| Compound | Symmetry | Case | Method | Result |
|---|---|---|---|---|
| Sc10Sb3Te3 | P-62m, #189 | Cl atom occupying a Te lattice site, substitution level 1/6 | PBEsol | density of states within about 0.4 eV of the Fermi energy 0.840 states/eV per atom |
| TiTaPtAl3 | Amm2, #38 | Ir atom occupying a Pt lattice site, substitution level 1/6 | BEEF-vdW | density of states within about 0.4 eV of the Fermi energy 0.519 states/eV per atom |
| AlGaTe2 | P4/mmm, #123 | 3/3 SL | HSE06 | density of states within about 0.4 eV of the Fermi energy 0.383 states/eV per atom |
| Pt7Cu2 | P-31m, #162 | Ag atom occupying a Cu lattice site, substitution level 1/6 | r²SCAN | density of states within about 0.4 eV of the Fermi energy 1.018 states/eV per atom |
| Zr2PtPdCu2In2 | P-4m2 | neutral Zr-on-Pd antisite, 32-atom cell | r²SCAN | density of states within about 0.4 eV of the Fermi energy 0.517 states/eV per atom |
| Sc3SiC | Pm-3m, #221 | neutral vacant Sc site, 40 atoms per supercell | HSE06 | density of states within about 0.4 eV of the Fermi energy 0.300 states/eV per atom |
| La2Ir3RhSi4 | C222, #21 | - | HSE06 | density of states within about 0.4 eV of the Fermi energy 0.273 states/eV per atom |
| MgScTi4Ni6 | I4/mmm, #139 | -2.4% uniaxial deformation along [110] | r²SCAN | density of states within about 0.4 eV of the Fermi energy 0.930 states/eV per atom; energy difference ΔE with respect to the unstrained lattice 2.728 meV atom⁻¹; axial stress under uniaxial loading (tensile positive) -2.749 GPa |
| AlInB2Sb3As | Cm, #8 | - | rev-vdW-DF2 | density of states within about 0.4 eV of the Fermi energy 0.165 states/eV per atom; ΔE_mix vs. P3m1 In2B2Sb3As and P3m1 Al2B2Sb3As 4.060 meV atom⁻¹ |
| WPd12Sn3 | P4/mmm, #123 | neutral vacant Pd site (site 5 of 5), 32 atoms per supercell | r²SCAN | density of states within about 0.4 eV of the Fermi energy 0.511 states/eV per atom |
| Ti2VC3 | I4/mmm, #139 | N atom occupying a C lattice site (next to 5 Ti and 1 V), 6.67% N substitution | PBEsol | density of states within about 0.4 eV of the Fermi energy 0.375 states/eV per atom |
| MgZrRhNi | F-43m, #216 | neutral Rh antisite on the Zr site, 32 atoms per supercell | HSEsol | density of states within about 0.4 eV of the Fermi energy 0.488 states/eV per atom |